Calculated properties

r2SCAN predicts that SrSn(AsO4)2 in P-3 has a distance to the convex hull of 56 meV atom⁻¹, a crystal binding energy relative to isolated atoms of 4.66 eV atom⁻¹, a D_calc of 4.85 g/cm^3 and a DFT+SOC formation energy of -1.859 eV atom⁻¹.
r2SCAN gives the (111) surface of CsInS₂ in C2/c a surface energy per unit area of 0.35 J/m^2.
PBEsol gives rock-salt ScSe in Fm-3m (-3% biaxial strain in the (111) plane) an electronic density of states near the Fermi level (within about 0.2 eV) of 0.556 states/eV per atom, an average Fermi velocity of 6.671 10⁵ m/s, a strain energy per atom of 11.88 meV atom⁻¹ and an avg. in-plane stress (+ = tension) of -3.171 GPa.
r2SCAN+rVV10 gives Se2F in P1 (at 300 K) a third-order anharmonic force in classically sampled thermal configurations as a percent of the harmonic force of 18, a percent 4-phonon contribution to τ⁻¹ of heat-carrying phonons of 23 and an off-diagonal contribution to lattice thermal conductivity in percent of 19.
r2SCAN+U predicts that K₃Ni₂O₄ in P2₁/m has an electron band mass of 18.00 mₑ.
r2SCAN predicts that Ni₂Pd₂Pt₅ in C2/m has a μ_Ni of 1.16 Bohr magnetons and a μ_Pd of 0.23 Bohr magnetons.
rev-vdW-DF2 gives S (elemental sulfur) in P3₂21 (+1.5% uniaxial strain along [0001], other dimensions held) (remark: doubtful: it relaxed to a cell whose proportions differ from the given one's by over 8%) a strain energy per atom of 2.046 meV atom⁻¹ and an applied uniaxial stress (σ > 0 for tension) of 1.835 GPa.
r2SCAN+rVV10 predicts that C₁₀H₁₈CuN₄O₁₄P₄ in P1̄ has an electric field gradient V_zz at Cu of -8.23 ×10²¹ V/m², a η of the EFG at Cu of 0.05, a magnitude of e²qQ/h at the Cu site of 43.8 MHz and a Cu NQR frequency ν_NQR (highest line) of 21.9 MHz.
Experiment gives Ga2S3 (Cc) a band gap of 3.2 eV and a band gap of 2.8 eV. HSE06 gives Ga₂S₃ (digallium trisulfide) in P6₁22 a calculated direct band gap of 3.04 eV and a calculated SOC-corrected band gap of 3.04 eV.
r2SCAN+U gives BaCoOsO6 in P312 an electron effective mass for density of states calculations of 5.8 mₑ, a conduction-band effective DOS at 300 K of 3.5e+20 cm^-3, an energy difference from the first conduction band to the next with the same spin of 0.00 eV, a hole effective mass m_p* of 12 mₑ, a hole DOS mass m_dh of 10 mₑ and an effective density of states in the valence band at 300 K of 8.1e+20 cm^-3.
r2SCAN gives Y₃InS₆ in Cmc2₁ a volume of 23.7 A^3/atom.
r2SCAN+rVV10 gives amorphous In₀.₇₄Hf₀.₂₁Sn₀.₀₅O₁.₆₃ (remark: a learned potential made the glass) a specific heat capacity in the harmonic approximation at 500 K of 0.386 J g⁻¹ K⁻¹ and a specific heat capacity in the harmonic approximation at 600 K of 0.397 J g⁻¹ K⁻¹.
r2SCAN+rVV10 predicts that Na₂PbNpCl₈ in P2/m has a net magnetic moment μ of 0.25 μ_B/atom.
HSE06 predicts that C₉H₁₂Cu₂N₈O₃ in P1̄ has a largest sphere-integrated Cu moment magnitude of 0.74 Bohr magnetons.
r2SCAN predicts that Y₅Si₃ in contact with Si(100), with Pt segregation has an interfacial energy of -0.21 J/m^2.
r2SCAN predicts that BaTmNpO₆ in P3̄1c has a shortest Np–O bond length of 2.02 Å, a shortest Tm–O bond length of 2.21 Å and a shortest Ba–O bond length of 2.73 Å.
r2SCAN gives amorphous Si₀.₉₄Ca₀.₀₆O₁.₉₄ (remark: a learned potential made the glass) a low-frequency dielectric constant of 4.517.
r2SCAN gives Ba₂Ag₄Sn₅ in Immm a D(E_F) of 0.42 per eV per atom.
r2SCAN gives LaPt₄Si in Cmcm a D(E_F) with spin-orbit interaction of 0.35 per eV per atom and a cohesive energy with SOC of 5.76 eV atom⁻¹.
r2SCAN predicts that Sr2ZnO3 in C2/c has a Froehlich coupling parameter of the electron polaron of 2.03, a polaronic binding energy of a conduction electron of 111 meV, a polaron effective mass m*_p (electron) of 0.56 mₑ, a dimensionless Fröhlich hole–phonon coupling constant of 5.51 and an effective LO phonon energy ħω_LO of 53 meV.
r2SCAN predicts that CaPd₂Zn₉ in I4₁/amd has a reflectivity at 450 nm of 57 %, a reflectivity at 550 nm of 72 %, a reflectivity at 633 nm of 75 % and a reflectivity at 650 nm of 75 %.
r2SCAN predicts that Co2Pd in P-3m1 has a Co–Co nearest-neighbor distance of 2.41 Å and a Pd–Pd nearest-neighbor distance of 2.61 Å.
r2SCAN + spin-orbit coupling gives Hf₂Fe₃Co in R3̄m a MCA constant of 3.48 MJ/m³, a magnetic anisotropy energy (MAE) of 0.47 meV per magnetic atom, a magnetocrystalline anisotropy field μ₀H_A of 9.1 T, a magnetic hardness parameter κ of 2.17, a theoretical maximum energy product of 184 kJ/m³ and a spin magnetisation of 0.96 T.
PBEsol predicts that ordered CaZn₂Si₀.₅Ge₁.₅ in Amm2 (remark: doubtful: it relaxed to a cell whose proportions differ from the given one's by over 8%) has a formation energy per atom of -0.34 eV atom⁻¹.